Simulation summary

At the HSE03 level, Cd2Mn2SeTe3 (P3m1, trigonal) (remark: not the ground state) shows a net magnetization of 1.25 μB/atom.
According to DFT-HSE06, C substituting for Ge at the NiGe(212)/Ge(001) interface (1.55×10¹⁴ atoms/cm²) (remark: another sort of site lies lower; this method puts another site lower; a lone dopant may differ; an idealized interface; the same calculation in r2SCAN failed its lab check) has an n-type Schottky barrier ΦBn of 0.62 eV and a hole Schottky barrier height of 0.12 eV.
According to DFT-r2SCAN, Ce2PO2 (P-3m1) has an unscreened Drude plasma frequency ħω_p of 0.52 eV, a lowest bare plasma energy over all polarisations of 0.05 eV, a lowest volume plasmon energy Ep of 14.69 eV, a solar absorptance of an opaque sample of 67 %, a visible light transmittance of a 10 nm film of 39 % and a hyperbolic spectral bandwidth Δ(ħω) of 0.00 eV.
At the HSE06+SOC level, In0.5Al0.4375Ga0.0625As/InAs0.75P0.25 on InP(001) shows an Ec(InAs0.75P0.25) - Ec(In0.5Al0.4375Ga0.0625As) of -0.485 eV, an Ev(In0.5Al0.4375Ga0.0625As) - Ev(InAs0.75P0.25) of -0.247 eV, a computed band gap Eg of In0.5Al0.4375Ga0.0625As of 1.30 eV and a computed band gap Eg of InAs0.75P0.25 of 0.570 eV.
At the AK13 level, SbScSeSTe (Cm, monoclinic) shows an effective mass of electrons of 0.98 mₑ.
At the DFT-r2SCAN level, Ce3FeInS7 (P6_3, hexagonal) shows a m*_DOS (electrons) of 6.8 mₑ, an effective density of states for electrons at room temperature of 4.5e+20 cm⁻³, a CB1–CB2 separation within the CBM spin channel of 0.20 eV, an energy of the opposite-spin conduction band minimum above the CBM of 0.01 eV, a mdh* of 13 mₑ and an effective density of states in the valence band at room temperature of 1.2e+21 cm⁻³.
According to r2SCAN+rVV10, BaIr (P6_3/mmc, hexagonal) has a density of electronic states at εF of 0.66 per eV per atom.
According to r2SCAN with HSE06 band edges, a native Zr interstitial (Zr_i) in La2Zr2O7 pyrochlore (defect formation energy minimized over growth conditions) (remark: further charges may be stable) has an E_f(q = +4, EF = E_VBM) of -12.76 eV, an E_f(q = +3, EF = E_VBM) of -8.91 eV, an E_f(q = +2, EF = E_VBM) of -5.05 eV, an E_f(q = +1, EF = E_VBM) of -0.44 eV, an E_f(q = 0, EF = E_VBM) of 3.84 eV and an E_f(q = -1, EF = E_VBM) of 8.24 eV.
At the DFT-HSE06 level, TlCaP3O9 (P-6c2, hexagonal) shows a computed electronic band gap of 5.67 eV.
At the r2SCAN+rVV10 level, Sr4Bi2O (I4/mmm, tetragonal) shows a B of 43 GPa.
According to DFT-HSE06, Al on Mg's site in SrMgSi (Pnma) has a (+/0) defect level above the top of the valence band of 0.35 eV and a (+/0) defect level below the bottom of the conduction band of 0.00 eV.
At the DFT-HSE06 level, K2TlMnBr6 (P-1) shows a largest unsigned sphere-projected magnetic moment among manganese sites of 4.47 μB.
According to r2SCAN+SOC, electrons in K3ZnH5 (I4/mcm) has a Seebeck coefficient α for a doping density of 1e+18/cm³ at 600 K of -656 μV K⁻¹, a Seebeck coefficient α for a doping density of 1e+19/cm³ at 600 K of -458 μV K⁻¹, a Seebeck coefficient α for a doping density of 1e+20/cm³ at 600 K of -263 μV K⁻¹ and a Seebeck coefficient α for a doping density of 1e+21/cm³ at 600 K of -95 μV K⁻¹.
According to r2SCAN+rVV10, Cmc21 K2Se3(100) on F-43m CdSe(110) has a work per unit area to separate the interface into two free surfaces of 0.56 J/m2, a shortest interatomic distance across the interface of 2.69 Å and an interfacial dipole shift of -0.60 eV.
According to r2SCAN+rVV10 with HSE06 band edges, Ga-site Fe (Fe_Ga) in wurtzite GaSb (defect formation energy minimized over growth conditions) has a midgap formation energy of 1.11 eV.
According to rev-vdW-DF2, Sn3TeSe2 (P-3m1, trigonal) has a heat of formation of -0.41 eV per atom.
At the DFT-r2SCAN level, YPdSn (Pnma, orthorhombic) shows a mean net atomic charge of Y from Bader analysis of 1.71 e, a mean net atomic charge of Pd from Bader analysis of -1.24 e and a mean net atomic charge of Sn from Bader analysis of -0.47 e.
At the DFT-PBEsol level, Ca3Cu2Mn2Sb4 (P-3m1, trigonal) shows a lattice parameter a of 4.380 Å and a unit-cell edge length c of 15.45 Å.
According to DFT-PBEsol, Ca2In (I4/mmm, tetragonal) has a near-Fermi-level density of states (DOS, window half-width ≈ 0.2 eV) of 0.670 states/eV per atom, a mean Fermi velocity ⟨vF⟩ of 5.540 10⁵ m/s, a direction-averaged Drude plasma frequency of 4.623 eV, a basal-plane Drude plasma energy ħω_p of 4.540 eV, a c-axis unscreened plasma energy of 4.784 eV and a mean ρ0 × λ over crystal directions of 15.42 10⁻¹⁶ Ω m².
At the DFT-r2SCAN level, Sc2SiSe (Cmcm) shows a bulk modulus B of 93 GPa.
According to DFT-r2SCAN, Fe5Co4 (I4/mmm, tetragonal) has a N_3d(EF) of Fe in states/(eV·Fe atom) of 0.33 and a N_3d(EF) of Co in states/(eV·Co atom) of 0.35.
At the DFT-r2SCAN level, Zr8C3N2 (C2/m, monoclinic) (remark: metallic, and in good metals electrons carry most of the heat) shows a K/G of 1.66, a vl of 6.70 km s⁻¹, a transverse acoustic velocity of 3.88 km s⁻¹, a mean sound velocity vm of 4.30 km s⁻¹, a ΘD of 512 K and a glass limit of κ_lat of 1.3 W m-1 K-1.
According to DFT-r2SCAN, Rb3Pb2PaO6 (P-3m1) has an O NQCC (absolute value) of 3.32 MHz and a highest nuclear quadrupole resonance frequency of oxygen of 0.995 MHz.
At the DFT-r2SCAN level, SrPt6B2 (P6/mmm, hexagonal) shows a N(EF) including spin-orbit coupling of 0.28 per eV per atom.
At the r2SCAN+rVV10 with HSE06 band edges level, Pnma CaTiO3(001) on F-43m GaP(110) shows an Ev(CaTiO3) - Ev(GaP) of -3.41 eV and an Ec(CaTiO3) - Ec(GaP) of -1.70 eV.
At the DFT-r2SCAN level, RuCuAl2 (Cmme, orthorhombic) (remark: elastically unstable) shows a 11 component of the elastic stiffness tensor in Voigt notation of 368 GPa, a 12 component of the elastic stiffness tensor in Voigt notation of 101 GPa, a 13 component of the elastic stiffness tensor in Voigt notation of 82.0 GPa, a 22 component of the elastic stiffness tensor in Voigt notation of 321 GPa, a 23 component of the elastic stiffness tensor in Voigt notation of 102 GPa and a 33 component of the elastic stiffness tensor in Voigt notation of 341 GPa.
According to r2SCAN shifted to the HSE06 gap, Ag3Sn2Si3P6 (I-43m, cubic) has an α_dir(589 nm) of 10 per μm and a photovoltaic efficiency limit of a 0.5 μm film from direct optical transitions of 14.8 %.
According to DFT-r2SCAN, Sc3RuPd2 (P4/mmm) has a mean Sc Bader volume of 10.5 Å³, a mean Ru Bader volume of 23.9 Å³ and a mean Pd Bader volume of 24.1 Å³.
At the r2SCAN+rVV10 with HSE06 band edges level, Se-site As (As_Se) in CsGaSe3 (P2_1/c, monoclinic) (Wyckoff 4e, x = 0.05, y = 0.68, z = 0.86) shows a (+/0) defect level above the top of the valence band of 0.74 eV, a (+/0) defect level below the bottom of the conduction band of 1.99 eV, a (0/-) defect level above the top of the valence band of 0.90 eV and a (0/-) defect level below the bottom of the conduction band of 1.83 eV.
According to HSE06+BSE, SrNb2O6 (P-31m) has a binding energy of the lowest Q = 0 exciton of 1.013 eV, a spectral position of the lowest-energy bright exciton of 4.438 eV and a refractive index at 589 nm including excitonic effects of 2.207.
At the DFT-r2SCAN level, Na2Al(OH)4Cl (P4/nmm, tetragonal) shows a dE_g/dP of 84.6 meV/GPa, a computed band-gap deformation potential dE_g/d ln V of -2.96 eV, a computed direct band gap deformation potential ∂Eg,dir/∂ln V of -2.96 eV and a bulk modulus under hydrostatic loading of 35.1 GPa.
According to SCAN, geikielite (MgTiO3) (R-3) has an elastic modulus C33 of 288 GPa, an elastic modulus C44 of 88.3 GPa and an elastic modulus C66 of 102 GPa.